{"formula": "aluminum monoselenide (AlSe)", "sg": "P-6m2, No. 187", "xc": "r2SCAN+rVV10", "heat capacity at constant volume (50 K) [J/(mol K)]": 13.4, "heat capacity at constant volume (100 K) [J/(mol K)]": 25.8, "heat capacity at constant volume (200 K) [J/(mol K)]": 39.6, "heat capacity at constant volume (298 K) [J/(mol K)]": 44.6, "heat capacity at constant volume (600 K) [J/(mol K)]": 48.4, "heat capacity at constant volume (1000 K) [J/(mol K)]": 49.4}